| Compound | Space group | Functional | Result |
|---|---|---|---|
| CaLaGeSn | Amm2 | SG4 | unit cell volume 221.2 Å³; number of formula units Z 2; volume per atom 27.65 Å³ |
| SrTaIr2Al | I-4m2 | PBEsol+SOC | volume of the unit cell 197.1 Å³; number of formula units Z 2 |